First-principles data

Sr5Al5Bi in P-6m2; r²SCAN; electron occupation of the 3p subshell per aluminum atom 2.7; DOS-weighted average of E − EF over occupied Al 3p states -2.41 eV; electron occupation of the 6s subshell per bismuth atom 1.8; DOS-weighted average of E − EF over occupied Bi 6s states -10.91 eV; electron occupation of the 6p subshell per bismuth atom 4.7; DOS-weighted average of E − EF over occupied Bi 6p states -2.38 eV